According to r2SCAN+U, monoclinic Ba2CeSbO6 (C2/m) has a principal EFG component Vzz at the Ba site of -3.45 ×10²¹ V/m², a Ba quadrupolar asymmetry parameter ηQ of 0.65, a magnitude of the Ba quadrupole coupling constant of 19.7 MHz, a highest pure quadrupole resonance frequency of barium of 10.5 MHz, a principal EFG component Vzz at the Sb site of 0.22 ×10²¹ V/m² and a Sb quadrupolar asymmetry parameter ηQ of 0.98.
According to r2SCAN+rVV10, monoclinic TiTeSe (P2_1/m) has an absorption cross section per unit volume of a small sphere in water from 400 to 700 nm of 15 μm²/μm³ and an absorption cross section per unit volume of a small sphere in water from 700 to 1350 nm of 6.0 μm²/μm³.
According to DFT-r2SCAN, cubic HfRuRhGa (F-43m) has an electronic DOS at the Fermi energy of 0.079 per eV per atom.
At the DFT-r2SCAN level, triclinic Mn3Fe9C4 (P1) shows a mean Bader basin volume V_Bader of Mn of 9.8 Å3, a mean Bader basin volume V_Bader of Fe of 10.3 Å3 and a mean Bader basin volume V_Bader of C of 9.2 Å3.